Cd5SSe3Te (R3m), +1.2% uniaxial strain along [11-20] by HSE06 hybrid DFT => calculated smallest direct gap 0.769 eV, energy difference ΔE with respect to the unstrained lattice 0.611 meV per atom, uniaxial stress σ (positive in tension) 0.554 GPa
MgCdZnO3 (Cm) by HSEsol => calculated smallest direct gap 2.291 eV
O1-NiO2 (P-3m1), +1.5% uniaxial strain along [1-100] by rev-vdW-DF2 => calculated smallest direct gap 0.910 eV
YLuK2F8 (P4/mmm) by DFT (PBEsol) => calculated smallest direct gap 6.424 eV